## tetragonal BaIrGe (P4/nmm), (100) facet, film 6.3 angstroms in thickness
DFT-LDA results
remark: doubtful: it includes the strain energy of another functional's geometry
specific surface energy: 0.98 J/m2